{"formula": "Ba4GeP", "sg": "P4/mmm", "xc": "r2SCAN", "vibrational entropy (50 K) [J/(mol K)]": 66.0, "vibrational entropy (100 K) [J/(mol K)]": 144.0, "vibrational entropy (200 K) [J/(mol K)]": 239.4, "vibrational entropy (298 K) [J/(mol K)]": 297.6, "vibrational entropy (600 K) [J/(mol K)]": 401.4, "vibrational entropy (1000 K) [J/(mol K)]": 477.6}
{"formula": "tetragonal Pd₅InP", "sg": "P4/mmm, no. 123", "xc": "r2SCAN", "vibrational entropy (50 K) [J/(mol K)]": 25.2, "vibrational entropy (100 K) [J/(mol K)]": 84.7, "vibrational entropy (200 K) [J/(mol K)]": 180.6, "vibrational entropy (298 K) [J/(mol K)]": 244.3, "vibrational entropy (600 K) [J/(mol K)]": 363.3, "vibrational entropy (1000 K) [J/(mol K)]": 451.5}
{"formula": "monoclinic Cs₆Cr₂O₇", "sg": "P2₁/c, no. 14", "xc": "r2SCAN+U", "vibrational entropy (50 K) [J/(mol K)]": 105, "vibrational entropy (100 K) [J/(mol K)]": 236, "vibrational entropy (200 K) [J/(mol K)]": 416, "vibrational entropy (298 K) [J/(mol K)]": 538, "vibrational entropy (600 K) [J/(mol K)]": 778, "vibrational entropy (1000 K) [J/(mol K)]": 963}
{"formula": "tetragonal ZnBe₃O₄", "sg": "I4̄2m, no. 121", "xc": "r2SCAN", "vibrational entropy (50 K) [J/(mol K)]": 2.4, "vibrational entropy (100 K) [J/(mol K)]": 12.0, "vibrational entropy (200 K) [J/(mol K)]": 44.8, "vibrational entropy (298 K) [J/(mol K)]": 84.0, "vibrational entropy (600 K) [J/(mol K)]": 187.2, "vibrational entropy (1000 K) [J/(mol K)]": 280.0}
{"formula": "orthorhombic BaSrMgSbAs", "sg": "Cmc2₁, no. 36", "xc": "r2SCAN+rVV10", "vibrational entropy (50 K) [J/(mol K)]": 30.0, "vibrational entropy (100 K) [J/(mol K)]": 82.5, "vibrational entropy (200 K) [J/(mol K)]": 156.0, "vibrational entropy (298 K) [J/(mol K)]": 203.0, "vibrational entropy (600 K) [J/(mol K)]": 288.5, "vibrational entropy (1000 K) [J/(mol K)]": 352.0}
{"formula": "trigonal Ag₅MgSbO₆", "sg": "P3̄1c, no. 163", "xc": "r2SCAN", "vibrational entropy (50 K) [J/(mol K)]": 47, "vibrational entropy (100 K) [J/(mol K)]": 121, "vibrational entropy (200 K) [J/(mol K)]": 248, "vibrational entropy (298 K) [J/(mol K)]": 348, "vibrational entropy (600 K) [J/(mol K)]": 552, "vibrational entropy (1000 K) [J/(mol K)]": 712}
{"formula": "SrGeTeO6", "sg": "P312", "xc": "r2SCAN", "vibrational entropy (50 K) [J/(mol K)]": 11.7, "vibrational entropy (100 K) [J/(mol K)]": 40.5, "vibrational entropy (200 K) [J/(mol K)]": 104.4, "vibrational entropy (298 K) [J/(mol K)]": 162.0, "vibrational entropy (600 K) [J/(mol K)]": 292.5, "vibrational entropy (1000 K) [J/(mol K)]": 400.5}
{"formula": "cubic Bi₁₂SnO₂₀", "sg": "I23, no. 197", "xc": "r2SCAN", "vibrational entropy (50 K) [J/(mol K)]": 142, "vibrational entropy (100 K) [J/(mol K)]": 353, "vibrational entropy (200 K) [J/(mol K)]": 700, "vibrational entropy (298 K) [J/(mol K)]": 960, "vibrational entropy (600 K) [J/(mol K)]": 1482, "vibrational entropy (1000 K) [J/(mol K)]": 1891}